According to r²SCAN, Cu2MgSiSe2S2 (C2) (remark: signs depend on the cell's orientation) has a r63 (electronic contribution) of -0.33 pm/V, a r32 (electronic contribution) of -0.33 pm/V, a r52 (electronic contribution) of -0.33 pm/V, a r12 (electronic contribution) of 0.29 pm/V, a r43 (electronic contribution) of -0.35 pm/V and a r61 (electronic contribution) of 0.29 pm/V.
According to r²SCAN, B8O (Cm, No. 8) (remark: signs depend on the cell's orientation) has a r33 (electronic contribution) of 0.72 pm/V, a r23 (electronic contribution) of -0.58 pm/V, a r42 (electronic contribution) of -0.60 pm/V, a r62 (electronic contribution) of 0.26 pm/V, a r31 (electronic contribution) of -0.23 pm/V and a r53 (electronic contribution) of -0.23 pm/V.
According to r²SCAN, PRhS (P213, No. 198) (remark: signs depend on the cell's orientation) has a r41 (electronic contribution) of 0.08 pm/V.
At the r2SCAN and r2SCAN+rVV10 level, AsIn3S3 (Cm, No. 8) (remark: signs depend on the cell's orientation) shows a r42 (electronic contribution) of 2.37 pm/V, a r11 (electronic contribution) of -3.59 pm/V, a r23 (electronic contribution) of 2.15 pm/V, a r62 (electronic contribution) of -0.73 pm/V, a r53 (electronic contribution) of 1.68 pm/V and a r51 (electronic contribution) of -1.51 pm/V.
At the r²SCAN level, ZnBe2S3 (Fdd2) (remark: signs depend on the cell's orientation) shows a r13 (electronic contribution) of 0.71 pm/V, a r23 (electronic contribution) of -0.71 pm/V, a r42 (electronic contribution) of -0.72 pm/V, a r51 (electronic contribution) of 0.72 pm/V and a r33 (electronic contribution) of 0.00 pm/V.
At the r2SCAN and r2SCAN+rVV10 level, GeSr4Te5 (I4, No. 79) (remark: signs depend on the cell's orientation) shows a r51 (electronic contribution) of -1.10 pm/V, a r33 (electronic contribution) of -3.37 pm/V, a r13 (electronic contribution) of -0.99 pm/V and a r41 (electronic contribution) of 0.00 pm/V.
According to r2SCAN and r2SCAN+rVV10, ordered ZnTe0.5Se0.5 (R3m, No. 160) (remark: signs depend on the cell's orientation) has a r33 (electronic contribution) of -3.99 pm/V, a r22 (electronic contribution) of 2.20 pm/V, a r13 (electronic contribution) of 1.41 pm/V and a r51 (electronic contribution) of 1.41 pm/V.
According to r²SCAN, Au3Sb4Y3 (I-43d, No. 220) (remark: signs depend on the cell's orientation) has a r41 (electronic contribution) of -1.14 pm/V.